Computed values

A sheet of NbSSe (two layers, turned 180°, Se over a hollow) was studied in DFT (LDA), where its density of states within about 0.2 eV of the Fermi level equals 0.855 states/eV per atom and its binding energy of the two layers equals 0.340 J/m².

NaSnP in P6₃mc was studied in DFT-PBEsol (remark: without LO-TO splitting), where its top optical phonon equals 318 cm⁻¹.